r²SCAN+U gives Zn3CoFe8O16 in P-4m2, #115 an energy above the ground-state hull of 3 meV/atom and a volumetric mass density of 5.27 g/cm³.
DFT (r2SCAN) predicts that Cs3LiTi7O16 in P1 has an energy above the ground-state hull of 0.0 meV/atom, a cohesive energy of 6.13 eV per atom and a volumetric mass density of 4.28 g/cm³.